Simulation summary

monoclinic Y2IrGa6 (space group C2/m) | r2SCAN | electronic density of states at the Fermi level N(E_F): 0.41 per eV per atom
tetragonal Ti12NiAl3 (space group P4/mmm) | r2SCAN | electronic density of states at the Fermi level N(E_F): 1.02 per eV per atom
KTl2IrBr8 (space group P2/m) | r2SCAN+rVV10 | electronic density of states at the Fermi level N(E_F): 0.51 per eV per atom
tetragonal Sr2PdIn8 (space group P4/mmm) | r2SCAN | electronic density of states at the Fermi level N(E_F): 0.40 per eV per atom
rhombohedral La8Bi4AsTe3 (space group R-3m) | r2SCAN+rVV10 | electronic density of states at the Fermi level N(E_F): 0.43 per eV per atom
Ca4AgBi (space group C2/c) | r2SCAN | electronic density of states at the Fermi level N(E_F): 0.46 per eV per atom
Ra2CaPaO6 (space group C2/m) | r2SCAN | electronic density of states at the Fermi level N(E_F): 0.57 per eV per atom
orthorhombic Bi2CuTiS5 (space group Cmc21) | r2SCAN+rVV10 | electronic density of states at the Fermi level N(E_F): 0.30 per eV per atom
tetragonal Pt15AlSn4 (space group P4/mmm) | r2SCAN | electronic density of states at the Fermi level N(E_F): 0.31 per eV per atom
orthorhombic MgPd2As (space group Pnma) | r2SCAN | electronic density of states at the Fermi level N(E_F): 0.27 per eV per atom
monoclinic Rb2MgU2Se6 (space group C2/m) | r2SCAN+rVV10 | electronic density of states at the Fermi level N(E_F): 0.24 per eV per atom
cubic Cr3S4 (space group Fd-3m) | r2SCAN | electronic density of states at the Fermi level N(E_F): 0.34 per eV per atom
rhombohedral La4Cd2TlIn (space group R-3m) | r2SCAN | electronic density of states at the Fermi level N(E_F): 0.52 per eV per atom
monoclinic Cr2MnRh6 (space group C2/m) | r2SCAN | electronic density of states at the Fermi level N(E_F): 0.83 per eV per atom
tetragonal In9Sn2Bi (space group P4/mmm) | r2SCAN | electronic density of states at the Fermi level N(E_F): 0.44 per eV per atom
orthorhombic TiV2Ir (space group Ama2) | r2SCAN | electronic density of states at the Fermi level N(E_F): 0.73 per eV per atom
tetragonal Sr2Rh3AgSb4 (space group P-4m2) | r2SCAN | electronic density of states at the Fermi level N(E_F): 0.50 per eV per atom
orthorhombic La3Ge2Cl (space group Immm) | r2SCAN | electronic density of states at the Fermi level N(E_F): 0.18 per eV per atom
monoclinic AlGe (space group Cm) | r2SCAN | electronic density of states at the Fermi level N(E_F): 0.19 per eV per atom
orthorhombic Mn3Zn5 (space group Cmmm) | r2SCAN | electronic density of states at the Fermi level N(E_F): 0.40 per eV per atom
TiGeTe (space group P4/nmm) | r2SCAN+rVV10 | electronic density of states at the Fermi level N(E_F): 0.25 per eV per atom
cubic EuPtGe (space group P213) | r2SCAN | electronic density of states at the Fermi level N(E_F): 0.46 per eV per atom
cubic Ca3Rh4Sn13 (space group Pm-3n) | r2SCAN | electronic density of states at the Fermi level N(E_F): 0.48 per eV per atom
orthorhombic TaRuSi (space group Ima2) | r2SCAN | electronic density of states at the Fermi level N(E_F): 0.58 per eV per atom